| formula | symmetry | method | shear modulus [GPa] | Young's modulus [GPa] | Poisson ratio | density [g/cm³] | hydrostatic bulk modulus [GPa] | universal anisotropy index |
|---|---|---|---|---|---|---|---|---|
| CdSnP14 | Pnma | r²SCAN | 16.9 | 41.6 | 0.23 | 3.06 | 18.7 | 4.3 |